{"compound": "SnGeS₃", "space_group": "Pnma, No. 62", "method": "rev-vdW-DF2", "magnetic moment [μB/formula unit]": 0.00}